Simulation summary

1. trigonal NaB3N in P-3m1, No. 164: r2SCAN, harmonic, at constant volume harmonic heat capacity at 298 K by r2SCAN 67.0 J/(mol K)
2. hexagonal NaEuPt2P2 in P6_3/mmc, No. 194: DFT (r2SCAN) energy above hull 64 meV/atom, cohesive energy 4.53 eV/atom, states at Fermi level 0.79 per eV per atom, unenhanced Sommerfeld coefficient 11.22 mJ/(mol K²), density 8.54 g/cm³, formation energy with spin-orbit coupling -0.949 eV/atom
3. tetragonal Hf2RuZn in P4/mmm, No. 123: PBEsol+DMFT electronic heat capacity coefficient γ 3.224 mJ/(mol K²)
4. orthorhombic NiIr in Pnma, No. 62: DFT (r2SCAN) energy above hull 64 meV/atom, cohesive energy 5.85 eV/atom, states at Fermi level 1.17 per eV per atom, unenhanced Sommerfeld coefficient 5.50 mJ/(mol K²), density 16.73 g/cm³, formation energy with spin-orbit coupling 0.026 eV/atom
5. tetragonal BaAg2P2 in I4/mmm, No. 139: DFT (r2SCAN) energy above hull 66 meV/atom, cohesive energy 3.44 eV/atom, states at Fermi level 0.14 per eV per atom, unenhanced Sommerfeld coefficient 1.70 mJ/(mol K²), density 6.45 g/cm³
6. rhombohedral SrSb2Se4 in R-3m, No. 166: a learned potential, harmonic, on a structure that the potential relaxed and DFT didn't ratio of the lowest phonon gap's upper edge to its lower (1 if there is no gap) by a learned potential 1, zero-point energy by a learned potential 20.9 meV per atom, vibrational entropy at 298 K by a learned potential 301.0 J/(mol K)
7. tetragonal Co4Rh in I4/m, No. 87, pressurized to 8 GPa: PBEsol+DMFT electronic heat capacity coefficient γ 46.650 mJ/(mol K²)
8. Sc3Fe2Zn in P4/mmm: DFT (r2SCAN) energy above hull 130 meV/atom, cohesive energy 3.91 eV/atom, states at Fermi level 0.60 per eV per atom, unenhanced Sommerfeld coefficient 8.46 mJ/(mol K²), density 4.92 g/cm³
9. orthorhombic Y3Ni2Ge7 in Cmmm, No. 65: DFT (r2SCAN) energy above hull 42 meV/atom, cohesive energy 4.70 eV/atom, states at Fermi level 0.29 per eV per atom, unenhanced Sommerfeld coefficient 8.2 mJ/(mol K²), density 6.75 g/cm³
10. orthorhombic BaPd2In3 in Cmcm, No. 63: DFT (r2SCAN) energy above hull 9 meV/atom, cohesive energy 3.55 eV/atom, states at Fermi level 0.50 per eV per atom, unenhanced Sommerfeld coefficient 7.02 mJ/(mol K²), density 7.96 g/cm³
11. Y8CoCu2 in C2/m: DFT (r2SCAN) energy above hull 31 meV/atom, cohesive energy 4.21 eV/atom, states at Fermi level 0.67 per eV per atom, unenhanced Sommerfeld coefficient 17.4 mJ/(mol K²), density 5.24 g/cm³
12. tetragonal CaCu3Ga4 in P4/mmm, No. 123: DFT (r2SCAN) energy above hull 75 meV/atom, cohesive energy 3.38 eV/atom, states at Fermi level 0.36 per eV per atom, unenhanced Sommerfeld coefficient 6.72 mJ/(mol K²), density 6.29 g/cm³